We ran r2SCAN on Sc2Mg3Hf2 [Cmmm] and found that its N_3d(E_F) of Sc in states/(eV·Sc atom) is 1.10 and its N_5d(E_F) of Hf in states/(eV·Hf atom) is 1.02.

When Dy2NiAs2 [P63/mmc] is calculated with r2SCAN, the N_5d(E_F) of Dy in states/(eV·Dy atom) is 0.33, the N_3d(E_F) of Ni in states/(eV·Ni atom) is 0.25, the N_4s(E_F) of As in states/(eV·As atom) is 0.001 and the N_4p(E_F) of As in states/(eV·As atom) is 0.072.

When Sr2AuZn2 [Amm2] is calculated with r2SCAN, the N_4d(E_F) of Sr in states/(eV·Sr atom) is 0.90, the N_5d(E_F) of Au in states/(eV·Au atom) is 0.060 and the N_3d(E_F) of Zn in states/(eV·Zn atom) is 0.006.

When cubic Sc6Mg2CO [Fm-3m, No. 225] is calculated with r2SCAN, the N_3d(E_F) of Sc in states/(eV·Sc atom) is 1.13, the N_2p(E_F) of C in states/(eV·C atom) is 0.035 and the N_2p(E_F) of O in states/(eV·O atom) is 0.009.

When tetragonal Al4Si [I4/m, No. 87] is calculated with r2SCAN, the N_3p(E_F) of Al in states/(eV·Al atom) is 0.24 and the N_3p(E_F) of Si in states/(eV·Si atom) is 0.29.

We ran r2SCAN on Ta5Nb4Mo [P4/mmm] and found that its N_5d(E_F) of Ta in states/(eV·Ta atom) is 1.01, its N_4d(E_F) of Nb in states/(eV·Nb atom) is 1.18 and its N_4d(E_F) of Mo in states/(eV·Mo atom) is 0.93.

When Mg3Ag4Al2 [C2/m] is calculated with r2SCAN, the N_4d(E_F) of Ag in states/(eV·Ag atom) is 0.038 and the N_3p(E_F) of Al in states/(eV·Al atom) is 0.42.

When rhombohedral Mn2Pd4GaSb [R-3m, No. 166] is calculated with r2SCAN, the N_3d(E_F) of Mn in states/(eV·Mn atom) is 0.26, the N_4d(E_F) of Pd in states/(eV·Pd atom) is 0.24, the N_4s(E_F) of Ga in states/(eV·Ga atom) is 0.067, the N_4p(E_F) of Ga in states/(eV·Ga atom) is 0.57, the N_5s(E_F) of Sb in states/(eV·Sb atom) is 0.10 and the N_5p(E_F) of Sb in states/(eV·Sb atom) is 0.36.